Crystal	Space group	Case	Method	Remark	Result
W2ZnO4	Fd-3m, #227	-2.25% biaxial strain parallel to (111)	DFT (PBEsol)	without LO-TO splitting	highest optical phonon frequency at Γ 754 cm⁻¹
La2PtTe	R-3m, #166	-	DFT (PBEsol)	-	lowest zone-centre optic mode frequency (negative when imaginary) 75.67 cm⁻¹